First-principles data

formula  space group  case  functional  remark  surface formation energy [J m⁻²]
(001) tetragonal Cu3TaTe4 surface  P-42m  -  DFT-r2SCAN  -  0.0
(100) cubic HgS2 surface  Pa-3  -  DFT-r2SCAN  -  0.2
(10-14) rhombohedral SrCu2Ga surface  R-3m  terminated by Cu over SrGa  DFT-r2SCAN  -  0.9
(100) tetragonal Ti5AlSb2 surface  I4/mcm  terminated by Ti over Sb  DFT-r2SCAN  -  1.6
(010) monoclinic KHO surface  P2_1/c  d_slab = 9.8 Å  DFT-PBEsol  -  0.4
orthorhombic Ca2BiO2(AsO4)  Cmc2_1  (010) surface  r²SCAN+rVV10  -  0.8
(11-20) trigonal BaIrAlO6 surface  P312  d_slab = 7.6 Å  DFT-r2SCAN  -  0.8
(0001) rhombohedral NaGeN surface  R3m  -  r²SCAN+rVV10  may be polar  1.0